DFT results

Cs2HgI (Cmcm) | r2SCAN+rVV10 | real part of the relative permittivity at 633 nm: 1.9 | imaginary dielectric function ε2(633 nm): 1.9